VMoP₂ [P3̄m1] by PBEsol+DMFT -> Sommerfeld constant 6.380 mJ/(mol K²)
ZrCo2P2 [P-3m1], +3% uniaxial strain along [11-20], other dimensions held by PBEsol+DMFT -> Sommerfeld constant 14.810 mJ/(mol K²)
VSn2S6 [R-3], sheet, 2 layers by PBEsol+DMFT -> Sommerfeld constant 10.062 mJ/(mol K²)
Co₃Si(001) [Cmcm], 7.3 Å thick film by PBEsol+DMFT -> Sommerfeld constant 74.44 mJ/(mol K²)
Co3Ni4 [I4/mmm] by PBEsol+DMFT -> Sommerfeld constant 135.87 mJ/(mol K²)
HfNbMn₂(110) [P4/mmm], 4.3 Å thick film by PBEsol+DMFT -> Sommerfeld constant 52.84 mJ/(mol K²)
rutile VO₂ [P4₂/mnm], [110]–[001] shear strain: +2.25% by PBEsol+DMFT -> Sommerfeld constant 20.835 mJ/(mol K²)
PdAuSb₂ [P3̄m1] by PBEsol+DMFT -> Sommerfeld constant 3.824 mJ/(mol K²)
MgHfPd₂ [Fm3̄m] by PBEsol+DMFT -> Sommerfeld constant 5.520 mJ/(mol K²)
La₂Pd₆Al(0001) [R3̄m], 5.8 Å thick film by PBEsol+DMFT -> Sommerfeld constant 7.983 mJ/(mol K²)
tetragonal TaRu, -1.5% uniaxial deformation along [001] by PBEsol+DMFT -> Sommerfeld constant 5.060 mJ/(mol K²)
Ru₃Ga [Fm3̄m] by PBEsol+DMFT -> Sommerfeld constant 27.992 mJ/(mol K²)